Simulation summary

compound	symmetry	theory	result
Y₃Ir₂AgIn₃	P6̄2m, no. 189	DFT (r2SCAN)	conventional cell volume 195.8 Å³; number of formula units Z 1
Fe₃In₂	R3̄m, no. 166	DFT (PBEsol)	conventional cell volume (hexagonal axes) 457.4 Å³; number of formula units Z 6